## 4H-SnS2 (P63mc, no. 186)
optB86b-vdW results
mass per unit volume: 4.38 g/cm^3
energy relative to competing phases: -41 meV per atom
observed: SnS2 (P-3m1): density 4.49 g/cm³